Calculated properties

With HSE06+D3, we obtain for sphalerite-type CdTe (remark: of the electrons alone, at long wavelengths) a refractive index of 2.65 and a birefringence of 0.000. In the lab, it shows a refractive index of 2.69 (single crystal, typical value).
With B3LYP, we obtain for cubic Sc2O3 (space group Ia-3) (remark: of the electrons alone, at long wavelengths) a refractive index of 1.99 and a birefringence of 0.000. In experiments on it, the refractive index is 1.9943 (cubic, at 589 nm).